Calculated properties

Compound	Functional	Remark	Result
Pm-3m SrTiO3(110) on P63/mmc AgAlO2(10-10)	r²SCAN+rVV10 with HSE06 band edges	-	VBM of SrTiO3 relative to AgAlO2 -1.72 eV; CBM of SrTiO3 relative to AgAlO2 -1.26 eV
LuNiSb (100) [F-43m]/GdInO3 (10-10) [P63cm]	r²SCAN+rVV10 with HSE06 band edges	4f levels left out	VBM of LuNiSb relative to GdInO3 3.42 eV; CBM of LuNiSb relative to GdInO3 0.22 eV
MgF2 (100) [P42/mnm]/AlP (110) [F-43m]	r²SCAN+rVV10 with HSE06 band edges	-	VBM of MgF2 relative to AlP -5.89 eV; CBM of MgF2 relative to AlP 1.47 eV